Task: estimate the DFT-r2SCAN result for SrMg<sub>8</sub>Ir<sub>4</sub> in I4/mmm.
Answer: unit cell volume 484.9 Å³, number of atoms in the cell 26 and volume per atom 18.65 Å³

Q: What does DFT-PBEsol give for ZnGa<sub>2</sub>SnO<sub>6</sub> in R3?
A: The conventional cell volume (hexagonal axes) is 315.6 Å³ and the number of formula units Z is 3.

Task: estimate the DFT-r2SCAN result for TiCu<sub>4</sub>Zn in F-43m.
Answer: unit cell volume (24 atoms) 307.2 Å³ and volume per atom 12.80 Å³

Q: What does DFT-r2SCAN give for La<sub>3</sub>NiPt in R3?
A: The unit cell volume (hexagonal axes, 45 atoms) is 1207 Å³ and the volume per atom is 26.82 Å³.

Q: What does DFT-r2SCAN give for Ba<sub>2</sub>(SO<sub>5</sub>)(SO<sub>3</sub>) in Pm?
A: The volume of the conventional unit cell (12 atoms) is 193.0 Å³.

Task: estimate the OFR2 result for HfWSi in Ima2.
Answer: cell volume (12 atoms) 192.2 Å³

Q: What does DFT-r2SCAN give for FeNi<sub>4</sub>Cu in C2/m?
A: The volume of the unit cell is 130.2 Å³ and the number of formula units Z is 2.

Task: estimate the MACE-MPA-0 (machine-learned potential) result for NiZnTe in P4/nmm.
Answer: unit cell volume (6 atoms) 110.0 Å³

Task: estimate the DFT-r2SCAN result for Sn<sub>3</sub>GeN<sub>2</sub> in P6<sub>3</sub>/mmc.
Answer: unit cell volume 204.3 Å³ and number of formula units Z 2

Task: estimate the DFT-r2SCAN result for CaIn<sub>2</sub> in P6<sub>3</sub>/mmc.
Answer: unit cell volume 162.7 Å³ and number of atoms in the cell 6

Task: estimate the PET-MAD-S 1.6 (machine-learned potential) result for NbWC<sub>2</sub> in P4/mmm.
Answer: unit-cell volume (Z = 1) 43.28 Å³

Q: What does MACE-MPA-0 (machine-learned potential) give for Ta<sub>4</sub>CN in C2/m?
A: The unit-cell volume is 162.8 Å³ and the number of atoms in the cell is 12.

Q: What does PET-OMat-S (machine-learned potential) give for In<sub>3</sub>Ge in Fm-3m?
A: The cell volume is 411.8 Å³ and the number of formula units Z is 4.

Q: What does EAM (force field) give for NiAg<sub>8</sub> in I4/mmm?
A: The cell volume V (18 atoms) is 297.9 Å³.

Task: estimate the DFT-PBEsol result for Zn<sub>2</sub>Al<sub>3</sub>InO<sub>8</sub> in R-3m.
Answer: cell volume V (hexagonal axes, 42 atoms) 430.5 Å³

Task: estimate the DFT-PBEsol result for Ag<sub>2</sub>Zn<sub>3</sub>In<sub>3</sub> in R32.
Answer: cell volume V (hexagonal axes, Z = 3) 444.3 Å³